We ran r²SCAN on BaZrSiO₅ in C2/c and found that its theoretical derivative of the smallest direct gap with respect to ln V is -2.33 eV and its inverse volume compressibility is 120 GPa.
We ran r2SCAN+rVV10 on SnS₂ in R3̄m and found that its theoretical derivative of the smallest direct gap with respect to ln V is 0.78 eV and its inverse volume compressibility is 25.2 GPa. Experiment gives SnS2 (berndtite, P-3m1) a bulk modulus of 29 GPa (single crystal, isothermal, linear P-V fit to 5 GPa, static compression).